First-principles data

- tetragonal ordered Sc0.25In0.25Al0.5N [P-4m2], +1.6% biaxial strain parallel to (001): r2SCAN out-of-plane strain normal to (001) -2.090 %